Calculated properties

HSE06+D3(BJ) run on VSeTe [P-3m1, #164], fixed MoSeTe cell finished: theoretical electronic band gap = 0.00 eV
HSEsol run on Ti5NbAl6 [Immm, #71], (001) surface, 11.9 Å thick film finished: near-Fermi-level density of states (DOS, window half-width ≈ 0.2 eV) = 0.519 states/eV per atom
r2SCAN meta-GGA run on Co5AuS8 [F-43m, #216] finished: net magnetization = 0.14 μB/atom
r2SCAN meta-GGA run on LaIrAl [Pnma, #62] finished: volume-normalised absorption cross-section of a small spherical particle in water over 400–700 nm = 15 μm²/μm³, volume-normalised absorption cross-section of a small spherical particle in water over 700–1350 nm = 4.8 μm²/μm³
HSE06 with spin–orbit coupling run on Sr3SiO5 [I4/mcm, #140], conduction electrons finished: thermopower at 900 K for a doping level of 1e+18 cm⁻³ = -562 μV K⁻¹, thermopower at 900 K for a doping level of 1e+19 cm⁻³ = -368 μV K⁻¹, thermopower at 900 K for a doping level of 1e+20 cm⁻³ = -203 μV K⁻¹, thermopower at 900 K for a doping level of 1e+21 cm⁻³ = -111 μV K⁻¹
r2SCAN meta-GGA run on Bi2Si3O9 [P63/m, #176], neutral oxygen-site vacancy, 12i, frac. coords. 0.08 0.66 0.61, μ_O at the O-rich limit finished: ΔE_f without atomic relaxation = 5.54 eV, change in total magnetic moment = 0.0 μB
r2SCAN meta-GGA run on Zr3Sn [Pm-3m, #221] finished: mean net atomic charge of Zr from Bader analysis = 0.57 e, mean net atomic charge of Sn from Bader analysis = -1.70 e
r²SCAN with HSE06 band edges run on 3C-SiC [F-43m, #216], ruthenium replacing silicon, at the allowed chemical potentials that minimize its formation energy finished: formation energy ΔE_f with the Fermi level at the center of the bandgap = 4.19 eV
r2SCAN meta-GGA run on BaSrAgBi [F-43m, #216] finished: heat of formation = -0.75 eV per atom
r²SCAN+U run on YFeTeO6 [P-31c, #163] finished: u_rms,∥c(O, 298 K) = 0.081 Å, rms vibrational amplitude of oxygen in a direction perpendicular to c at 298 K = 0.076 Å
r²SCAN+rVV10 run on NaSbBr2Cl4 [P42/m, #84] finished: electron effective mass m* = 2.00 m_e
r²SCAN+rVV10 run on Ag2CuIBr2 [Cmc21, #36] finished: d_NN(Cu–Br) = 2.44 Å, d_NN(Cu–I) = 2.57 Å, d_NN(Ag–Br) = 2.67 Å